DFT results

r2SCAN predicts that Cu2La3O8Sr in Amm2 has a calculated whole band gap of the insulating spin of 0.76 eV.